1. Al_Si at the β-Si₃N₄/Si(111) interface, 1.95×10¹⁴ per cm²: r²SCAN (remark: an idealized interface; this method failed its lab check) E_seg (from bulk Si) -1.09 eV